{"formula": "orthorhombic BeBa2As2", "sg": "No. 58", "xc": "r2SCAN meta-GGA", "conventional cell volume [Å³]": 331.3, "number of atoms in the cell": 10, "volume per atom [Å³]": 33.13}